Calculated properties

| crystal | space group | case | functional | remark | result |
|---|---|---|---|---|---|
| MnFe7 | I4/mmm | (100) surface, 9.9 Å film | HISS | - | density of states within about 0.2 eV of the Fermi level 0.208 states/eV per atom; spin polarisation near the Fermi level -3.97 %; largest spin moment on one atom 4.061 μB |
| Hf2 N4 Nb1 Zr1 | P-6m2 | - | DFT-PBEsol | - | density of states within about 0.2 eV of the Fermi level 0.357 states/eV per atom; shear modulus (Hill average) 164.6 GPa; Young's modulus (Hill average) 414.6 GPa; elastic constant C11 533.2 GPa; elastic constant C12 156.5 GPa; elastic constant C13 164.6 GPa |
| C2 Ni1 Sc1 | Amm2 | - | WC | - | density of states within about 0.2 eV of the Fermi level 0.357 states/eV per atom; mean Fermi velocity 3.055 10⁵ m/s |
| C1 Sn1 Y1 Zr1 | P-3m1 | in the unit cell of ScZrSnC | HSEsol | - | density of states within about 0.2 eV of the Fermi level 0.279 states/eV per atom |
| CuAgPb2N2O2 | Pm | - | DFT-HSE06 | doubtful: it relaxed to a cell whose proportions differ from the given one's by over 8% | density of states within about 0.2 eV of the Fermi level 0.045 states/eV per atom |
| Bi1 Gd4 N4 Sb1 | P4/mmm | in the unit cell of Gd4BiSbO4 | BEEF-vdW | - | density of states within about 0.2 eV of the Fermi level 0.519 states/eV per atom; spin polarisation near the Fermi level 57.84 %; largest spin moment on one atom 6.662 μB |
| Co1 Ta1 | Pnma | - | DFT-r2SCAN | - | density of states within about 0.2 eV of the Fermi level 0.565 states/eV per atom |
| TiAuCuIn | F-43m | (110) surface, 9.0 Å film | vdW-DF2 | - | density of states within about 0.2 eV of the Fermi level 0.650 states/eV per atom |